First-principles data

r²SCAN predicts that Cu3MnS4 [P-43m] has a me* (DOS) of 8.4 m_0, an effective density of states at the conduction band edge at room temperature of 6.1e+20 cm^-3, an energy distance to the next-lowest conduction band with the same spin orientation of 0.00 eV, an effective mass of a hole (m*h) of 1.0 m_0, a density-of-states mass md* for holes of 1.6 m_0 and an effective density of states in the valence band at room temperature of 4.9e+19 cm^-3. HSEsol gives Ga4Al2PSb5 [P3m1] (uniaxial [1-100] strain of +2.25%, laterally clamped) a theoretical lowest direct bandgap of 0.231 eV. r²SCAN gives Ca8Au2Sn [C2/m] a 450 nm reflectance of 53 %, a 550 nm reflectance of 55 %, a 633 nm reflectance of 61 % and a 650 nm reflectance of 61 %. r²SCAN predicts that the (311) surface of ZrAuIn [F-43m] (ending in half a plane of Au over Zr, from the bulk band edges) has an E_vac − E_VBM of 3.87 eV. r2SCAN+rVV10 predicts that Mg2GeTe4 [Pnma] has an energy separation between the two highest valence bands of 0.00 eV. r2SCAN+U gives CsK2Mo3F12 [R-3m] an energy above hull (E_hull) of 43 meV per atom and a density of 3.57 g/cc. r²SCAN gives NbAl [Cmmm] a bare conduction-electron plasma energy Ep of 5.64 eV, a smallest principal Drude plasma energy ħω_p of 4.97 eV, a lowest plasmon excitation energy of 16.63 eV, a −ε1/ε2 at 633 nm of 0.24, a solar absorptivity of the opaque material of 38 % and a VLT (10 nm film) of 28 %. r²SCAN predicts that CoSn [Pnma] has an elastic stiffness C44 of 64.1 GPa, an elastic stiffness C55 of 96.6 GPa and an elastic stiffness C66 of 108 GPa. HSE06 + spin-orbit coupling gives holes in Cu2SiS3 [Cmc21] a Seebeck coefficient S at room temperature and doping concentration 1e+18 cm⁻³ of 513 μV K⁻¹, a Seebeck coefficient S at room temperature and doping concentration 1e+19 cm⁻³ of 318 μV K⁻¹, a Seebeck coefficient S at room temperature and doping concentration 1e+20 cm⁻³ of 144 μV K⁻¹ and a Seebeck coefficient S at room temperature and doping concentration 1e+21 cm⁻³ of 57 μV K⁻¹. r²SCAN gives TiCuGaGe [P4/nmm] an electric field gradient (EFG) Vzz at germanium nuclei of 12.2 ×10²¹ V/m², an electric field gradient asymmetry η at the germanium nucleus of 0.00, a magnitude of CQ(Ge) of 57.7 MHz and a highest ν_NQR(Ge) of 9.62 MHz. r2SCAN+rVV10 predicts that C8H16N2NiS2 [C2/c] has an electron effective mass along the b axis of 11 m_0 and an electron eff. mass (12° off the (100) normal) of 14 m_0. When Be2GeO4 (R-3) is measured, the density is 3.868 g/cm³. r²SCAN gives Be2GeO4 [I-42d] a density of 4.24 g/cc, a decomposition energy (negative if stable) of 64 meV per atom and a cohesive energy (E_coh) of 5.69 eV per atom. r²SCAN gives the (101) surface of MgBeS2 [I-42d] (ending in half a plane of S over Mg, from the bulk band edges) an E_vac − E_VBM of 6.59 eV. r2SCAN+U+rVV10 shifted to the HSE06 gap predicts that MgMnIn2Br6 [P-1] has a long-wavelength index of refraction of 2.12, a high-frequency dielectric constant of 4.49, a refractive index at 589 nm of 2.21, a Δn(λ → ∞) of 0.020, a birefringence at 589 nm of 0.018 and an Abbe number of 16. SCAN+rVV10 gives a neutral Ag-on-La antisite defect (AgLa) in La2Rh4AgAs3 [P-4m2] (30-atom supercell, elemental reference states) (remark: doubtful: it includes the strain energy of another functional's geometry) a formation enthalpy of 3.61 eV. HSE predicts that an interstitial H atom (H_i) in monoclinic BiScO3 has a (1+/1-) defect level above the top of the valence band of 3.33 eV and a (1+/1-) defect level below the bottom of the conduction band of 0.56 eV.